DFT results

In3Al3P4As2 (P3m1), +3% biaxial strain in the (0001) plane; HSE06; lattice constant a: 4.184 Å; lattice constant c: 19.68 Å; density: 3.891 g/cm³; mean distance to the nearest neighbour: 2.481 Å; shortest distance from As to its first shell of neighbours: 2.445 Å; longest distance from As to its first shell of neighbours: 2.599 Å